Computed values

tetragonal Al8Mn4Eu (I4/mmm, #139)
functional: PBE+U
total moment μ_tot: 0.00 μB per formula unit

InTlS2-III (P63/mmc, #194)
functional: DFT-r2SCAN
total moment μ_tot: 0.00 μB per formula unit

monoclinic CrTaTi (C2/c, #15)
functional: DFT-r2SCAN
total moment μ_tot: 0.00 μB per formula unit

tetragonal Bi2Fe (I4/mcm, #140)
functional: DFT-r2SCAN
total moment μ_tot: 0.00 μB per formula unit

AgScSeS (P3m1)
functional: DFT-r2SCAN
total moment μ_tot: 0.00 μB per formula unit

cubic PtMn3 (Pm-3n, #223)
functional: DFT-PBEsol
remark: not the ground state
total moment μ_tot: 1.62 μB per formula unit

monoclinic Ti4FeS8 (C2/m, #12)
functional: DFT-r2SCAN
total moment μ_tot: 2.39 μB per formula unit

monoclinic CuVTe2 (P21/m, #11)
functional: DFT-r2SCAN
total moment μ_tot: 2.01 μB per formula unit

tetragonal AlInTiY (P4mm, #99)
functional: DFT-HSE06
remark: not the ground state
total moment μ_tot: 1.05 μB per formula unit

rhombohedral Cu3MgO6H6Cl2 (R-3m, #166)
functional: r2SCAN+U
remark: the magnetic order is undecided
total moment μ_tot: 0.00 μB per formula unit

monoclinic Ni8CoFe2 (C2/m, #12)
functional: DFT-r2SCAN
total moment μ_tot: 13.17 μB per formula unit

CoCuAl5 (R3m)
functional: DFT-PBEsol
total moment μ_tot: 0.47 μB per formula unit